{"formula": "hexagonal gallium nitride", "case": "N-site As adjacent to Ga-site Li (As(N)–Li(Ga))", "xc": "DFT (r2SCAN)", "remark": "As_N–Li_Ga can rearrange into a lower defect", "lowest calculated energy vs. the NN pair (charge -2, separation 3.23 Å) [eV]": 0.26, "lowest calculated energy vs. the NN pair (charge -2, separation 3.73 Å) [eV]": 0.41, "lowest calculated energy vs. the NN pair (charge -2, separation 3.74 Å) [eV]": 0.42, "lowest calculated energy vs. the NN pair (charge -2, separation 4.54 Å) [eV]": 0.39}